Ti2RuCu (space group Fm-3m) was studied in r²SCAN, where its unit cell volume (Z = 4) equals 229.8 Å³.

KP2RbYb2 (space group P4mm, No. 99) was studied in r²SCAN+rVV10, where its unit cell volume equals 185.3 Å³ and its number of formula units Z equals 1.

Li2MnCrF7 (space group Imma) was studied in PBE+U, where its unit cell volume equals 566.7 Å³ and its number of formula units Z equals 4.

Within PBEsol, GaSi2Y2 (space group C2/m, No. 12) is found to have a unit cell volume (Z = 2) of 198.4 Å³.

Within PBEsol, Zr3N2 (space group R-3c) is found to have a unit cell volume (hexagonal axes, Z = 6) of 423.6 Å³.

Within r²SCAN+D3(BJ), In4Te2SeS (space group P3m1) is found to have a unit cell volume of 254.0 Å³, a number of atoms in the cell of 8 and a volume per atom of 31.74 Å³.

Within MACE-MPA-0 (machine-learned potential), AlAs2Ga3PSb (space group Cm, No. 8) is found to have a unit cell volume (16 atoms) of 387.1 Å³ and a volume per atom of 24.19 Å³.

CuGa2Ti (space group P4/mmm, No. 123) was studied in r²SCAN+D3(BJ)-ATM, where its unit cell volume (Z = 1) equals 56.33 Å³ and its volume per atom equals 14.08 Å³.

Within r²SCAN, Mo5Si2Ti (space group P-4m2, No. 115) is found to have a unit cell volume (8 atoms) of 116.6 Å³ and a volume per atom of 14.57 Å³.

Within r²SCAN, Cs2O9Sr2W2 (space group P-3m1, No. 164) is found to have a unit cell volume of 227.7 Å³ and a number of atoms in the cell of 15.

Within r²SCAN, AlCu3Zn2 (space group Cmmm, No. 65) is found to have a unit cell volume (Z = 2) of 150.8 Å³.

rock-salt VC (space group Fm-3m) was studied in r²SCAN-L, where its unit cell volume (Z = 4) equals 71.87 Å³ and its volume per atom equals 8.984 Å³.